| formula | symmetry | theory | theoretical electronic band gap [eV] |
|---|---|---|---|
| rhombohedral CdInSbS | No. 160 | HSE06 | 0.28 |